With r²SCAN+rVV10 with HSE06 band edges, we obtain for Cmc2₁ Rb₂S₃(110) contacted by Fm-3m Ag(111) (remark: this method failed a lab check: a barrier's change between two metals on one substrate) an n-type Schottky barrier of 1.15 eV and a p-type Schottky barrier of 1.24 eV. Calculations on Cs₂Ag₂HfS₄ (space group P4₂/mcm) with r²SCAN+rVV10 yield a theoretical density of 5.13 g/cm³, an E_hull (compound itself excluded from the hull) of -3 meV/atom and a cohesion energy of 4.22 eV/atom. With HSE, we obtain for Mg on Li's site in LiTiF5 (space group C2/c) (remark: further charges may be stable) a donor level (+/0) above E_v of 5.42 eV and a donor level (+/0) below E_c of 0.96 eV. Calculations on wurtzite MgS (space group P63mc) with r²SCAN yield a B/G of 2.85, a longitudinal acoustic velocity of 6.52 km/s, a transverse acoustic velocity of 3.19 km/s, an average sound velocity of 3.58 km/s, a T_D of 377 K and a κ_ph,min of 0.90 W m⁻¹ K⁻¹. With r²SCAN, we obtain for Y₇Co₂S₂ (space group Imm2) a N_4d(E_F) of Y in states/(eV·Y atom) of 0.66, a N_3d(E_F) of Co in states/(eV·Co atom) of 0.30 and a N_3p(E_F) of S in states/(eV·S atom) of 0.043. Calculations on Pd₂HfSb (space group P4/mmm) with r²SCAN yield a total DOS at the Fermi energy calculated with SOC of 0.28 per eV per atom. Calculations on La₃Ir (space group Pnma) with r²SCAN yield a total spin magnetization with SOC of 0.56 μB per formula unit. With HSE, we obtain for C substituting for Si (C_Si) in Al₂SiO₅ glass (mean over sites) (remark: this method missed its lab check; a learned potential made the glass; HSE06 spreads holes too much in silica; often inside a band) a vertical (Franck–Condon) -1 → -2 transition level above the VBM of 7.02 eV and a vertical defect level below E_c, charge state -1 to -2 of -1.28 eV.